ZnGeAsP (I212121) | PBE+D3 | unit cell volume (16 atoms) 349.7 Å³
MgSc2CSn (P4/mmm) | r2SCAN meta-GGA | cell volume V 90.40 Å³ | number of atoms in the cell 5
ZnNi2SrF8 (Cmmm) | DFT (PBEsol) | unit cell volume 310.2 Å³ | number of formula units Z 2
Sn2Ca2As3P (C2) | r2SCAN+rVV10 | conventional cell volume 450.2 Å³ | number of formula units Z 2
TiCo2Ce2GeH2 (P4mm) | SevenNet-l3i5 (machine-learned potential) | unit cell volume 119.7 Å³ | number of atoms in the cell 8 | volume per atom 14.96 Å³
AuScS2 (R-3m) | r2SCAN+rVV10 | volume of the conventional unit cell (hexagonal axes, Z = 3) 268.2 Å³
Ga4P3Sb (Cm) | DFT (PBEsol) | cell volume V 352.0 Å³ | number of formula units Z 2
Ni2CoTiSi2 (P21/m) | DFT (PBEsol) | cell volume (12 atoms) 140.5 Å³ | volume per atom 11.71 Å³